compound	space group	system	theory	lattice thermal conductivity κ$_{L}$ [W m⁻¹ K⁻¹]	isotope-pure lattice thermal conductivity (LTC) [W m⁻¹ K⁻¹]	phonon thermal conductivity for a grain size of 100 nm [W m⁻¹ K⁻¹]	thermal diffusivity due to phonons [mm²/s]	constant-volume volumetric heat capacity ρc_v [MJ/(m³ K)]	heat-capacity-weighted mean anharmonic linewidth relative to frequency (%)
lanthanum indium oxide (LaInO$_{3}$)	#11	for T = 300 K	r2SCAN	6.3	6.3	3.9	3.0	2.11	2.7